## AcAg2BS4 [I222], -3.6% uniaxial strain along [100], other dimensions held
GGA-PBEsol results
lowest optical phonon frequency at Γ (imaginary shown as negative): 42.00 cm⁻¹

## Fr₂(OH)Br [P2₁/m, no. 11]
r2SCAN+rVV10 results
energy above the hull (EAH): 24 meV/atom
ρ: 5.75 g/cm³
E_form (SOC): -1.621 eV/atom

## GaAl₃P₄ [P-43m, no. 215]
r²SCAN results
maximum Pockels coefficient r_max: 1.10 pm/V
largest EO figure of merit n³r: 24.1 pm/V
highest n³r normalized by the relative permittivity in the field direction: 2.41 pm/V
index of refraction (n): 2.799

## Sc₂NS [P6₃/mmc, no. 194]
r²SCAN results
3d orbital population per Sc atom (occupied states): 1.6
occupied Sc 3d band center relative to the Fermi level: -3.42 eV
2p orbital population per N atom (occupied states): 4.3
occupied N 2p band center relative to the Fermi level: -4.24 eV
3p orbital population per S atom (occupied states): 4.8
occupied S 3p band center relative to the Fermi level: -4.81 eV

## Y/GaN(10-10)
r²SCAN results
specific interface energy γi: -2.21 J m⁻²

## Li3IBr2 [Cc]
r2SCAN+rVV10 results
energy above the hull (EAH): 17 meV/atom
cohesive energy per atom: 3.14 eV/atom
ρ: 3.17 g/cm³
E_form (SOC): -1.589 eV/atom

## RuAl₂ [I4/mmm, no. 139]
r²SCAN results
real part ε1 of the complex permittivity for 633 nm light: 22
imaginary relative permittivity (2nk) at 633 nm: 8.2

## CaYSn2 [Pmc21]
r²SCAN results
E_f: -0.74 eV/atom

## Ga₆P₃AsSb₂ [P3m1, no. 156]
GAM results
V/N: 24.9 Å³/atom

## strontium metaantimonate [P6₃/mcm, no. 193], at 300 K
r²SCAN results
median speed of heat-carrying phonons along the lowest-κ direction: 1.8 km/s
median relaxation time τ of the heat carriers in the most thermally resistive direction: 17 ps

## K₂Cd(SeO₃)₂ [R-3m, no. 166], Ba_K center, in the growth that favours it most
r2SCAN with HSE06 band edges results
remark: further charges may be stable
E_form at the VBM (q = +1): -1.91 eV

## SrZn₂In₅ [Immm, no. 71]
r²SCAN results
unscreened intraband plasma energy: 4.85 eV
lowest unscreened intraband plasma energy over electric-field directions: 4.37 eV
lowest bulk plasmon energy: 11.03 eV
Q_LSP (−ε′/ε″) at 633 nm: 0.83
solar absorptivity of the opaque material: 24 %
visible light transmission (VLT) through a 10 nm film: 14 %

## MgSc₄PdCu₂ (11-20) [R-3m, no. 166], 9.3 Å film
HSE06 results
calculated energy band gap: 0.00 eV

## CsCaInS₃ [Cmcm, no. 63], gap: HSE06
r2SCAN with the gap of HSE06, with independent particles results
film thickness required to reach an optical density of 3 at 193 nm: 75 nm
optical constant n of the film at a wavelength of 193 nm: 2.45
imaginary refractive index k of the film at 193 nm: 1.38

## Ti₂Zr₂O [P4/mmm, no. 123]
r²SCAN results
V/N: 16.7 Å³/atom

## Ti4B2SnPb [P2/m]
MACE-MPA-0 (machine-learned potential) results
lowest optical phonon frequency at Γ (imaginary shown as negative): 52.31 cm⁻¹